Formula & Symmetry & Functional & Remark & Mixing energy relative to TiS$_2$ and HfS$_2$ in the Fd$\bar{3}$m structure [meV atom⁻¹] \\
\hline
ordered Hf$_{0.25}$Ti$_{0.75}$S$_2$ & R$\bar{3}$m & DFT (r2SCAN) & doubtful: the cell and its end members may not have kept one structure & 8.299 \\